Simulation summary

Sc4AlN3 [P63/mmc] | r2SCAN meta-GGA | bulk modulus B0: 147 GPa